First-principles data

crystal; space group; functional; result
VCo2Rh; P4/mmm; r2SCAN meta-GGA; "energy above the convex hull 43 meV atom⁻¹; crystal binding energy relative to isolated atoms 5.07 eV/atom; Fermi-level density of states 0.58 per eV per atom; bare electronic specific heat coefficient γ 5.48 mJ/(mol K²); mass per unit volume 9.36 g/cc"
La2AgC2; C2/c; r2SCAN meta-GGA; "energy above the convex hull 6 meV atom⁻¹; crystal binding energy relative to isolated atoms 5.49 eV/atom; Fermi-level density of states 0.55 per eV per atom; bare electronic specific heat coefficient γ 6.45 mJ/(mol K²); mass per unit volume 6.13 g/cc"
Y-Pt-In compound Y3Pt4In7; C2/m, #12; r2SCAN meta-GGA; "energy above the convex hull 57 meV atom⁻¹; crystal binding energy relative to isolated atoms 4.53 eV/atom; Fermi-level density of states 0.37 per eV per atom; bare electronic specific heat coefficient γ 12.0 mJ/(mol K²); mass per unit volume 10.06 g/cc; E_form (SOC) -0.810 eV/atom"
LuBiV2O8 (lutetium bismuth vanadium oxide); I-4m2, #119; DFT (PBEsol); "relative permittivity ε_r (electronic contribution, averaged over directions) 5.200; linear CTE α_avg (300 K) 4.578 ppm/°C; Grüneisen coefficient at a temperature of 300 K 0.764; heat capacity at constant pressure (300 K) 229.3 J/(mol K); entropy (298.15 K) 264.6 J/(mol K); mean long-wavelength refractive index 2.280"
ScRh2Sb (scandium rhodium antimonide); P4/mmm, #123; r2SCAN meta-GGA; "energy above the convex hull 90 meV atom⁻¹; crystal binding energy relative to isolated atoms 5.16 eV/atom; Fermi-level density of states 0.76 per eV per atom; bare electronic specific heat coefficient γ 7.16 mJ/(mol K²); mass per unit volume 9.28 g/cc; E_form (SOC) -0.795 eV/atom"
δ-FeAl3Si2; Pbcn, #60; r2SCAN meta-GGA; "energy above the convex hull 16 meV atom⁻¹; crystal binding energy relative to isolated atoms 4.28 eV/atom; Fermi-level density of states 0.29 per eV per atom; bare electronic specific heat coefficient γ 4.14 mJ/(mol K²); mass per unit volume 3.76 g/cc"
VNi5Cu2; I4/mmm; PBEsol+DMFT; Sommerfeld parameter γ 9.880 mJ/(mol K²)
Hf-Fe-Al compound HfFeAl; Amm2, #38; PBEsol+DMFT at 600 K with a fixed double counting; "relative DMFT spectral weight of the magnetic ions at the poorer gap edge (taken as 0 for no gap or a gap set by a wide band) 0.00 %; electronic heat capacity coefficient by DMFT 32.4 mJ/(mol K²)"
ordered Hg1.75Cd0.25H3; P-1, #2; r2SCAN meta-GGA; "energy above the convex hull 70 meV atom⁻¹; crystal binding energy relative to isolated atoms 1.55 eV/atom; Fermi-level density of states 0.017 per eV per atom; bare electronic specific heat coefficient γ 0.20 mJ/(mol K²); mass per unit volume 7.18 g/cc; E_form (SOC) 0.085 eV/atom"
La2CuSi; P21/m; r2SCAN meta-GGA; "energy above the convex hull 42 meV atom⁻¹; crystal binding energy relative to isolated atoms 4.60 eV/atom; Fermi-level density of states 0.81 per eV per atom; bare electronic specific heat coefficient γ 7.60 mJ/(mol K²); mass per unit volume 5.94 g/cc"
Fe-Zn-Al compound Fe2ZnAl; Cmmm, #65; r2SCAN meta-GGA; "energy above the convex hull 49 meV atom⁻¹; crystal binding energy relative to isolated atoms 3.72 eV/atom; Fermi-level density of states 0.49 per eV per atom; bare electronic specific heat coefficient γ 4.56 mJ/(mol K²); mass per unit volume 6.69 g/cc"
Y-Ru-Rh compound Y4RuRh; I4_1/amd, #141; r2SCAN meta-GGA; "energy above the convex hull 93 meV atom⁻¹; crystal binding energy relative to isolated atoms 5.12 eV/atom; Fermi-level density of states 0.59 per eV per atom; bare electronic specific heat coefficient γ 8.40 mJ/(mol K²); mass per unit volume 6.00 g/cc"
TaMnRhPt; Pmmm; r2SCAN meta-GGA; "energy above the convex hull 41 meV atom⁻¹; crystal binding energy relative to isolated atoms 6.18 eV/atom; Fermi-level density of states 0.50 per eV per atom; bare electronic specific heat coefficient γ 4.72 mJ/(mol K²); mass per unit volume 14.95 g/cc; E_form (SOC) -0.602 eV/atom"
Co-Ni-Pd compound CoNiPd2; P-1, #2; r2SCAN meta-GGA; "energy above the convex hull 49 meV atom⁻¹; crystal binding energy relative to isolated atoms 4.37 eV/atom; Fermi-level density of states 0.82 per eV per atom; bare electronic specific heat coefficient γ 7.72 mJ/(mol K²); mass per unit volume 10.48 g/cc"
Sr6Au2O (strontium gold oxide); P2_1/c, #14; r2SCAN meta-GGA; "energy above the convex hull 50 meV atom⁻¹; crystal binding energy relative to isolated atoms 3.28 eV/atom; Fermi-level density of states 0.64 per eV per atom; bare electronic specific heat coefficient γ 13.50 mJ/(mol K²); mass per unit volume 5.20 g/cc; E_form (SOC) -1.017 eV/atom"
Ba-Au-Sn-Bi compound Ba2Au3Sn4Bi; P-4m2, #115; r2SCAN meta-GGA; "energy above the convex hull 56 meV atom⁻¹; crystal binding energy relative to isolated atoms 3.51 eV/atom; Fermi-level density of states 0.34 per eV per atom; bare electronic specific heat coefficient γ 8.0 mJ/(mol K²); mass per unit volume 9.14 g/cc; E_form (SOC) -0.547 eV/atom"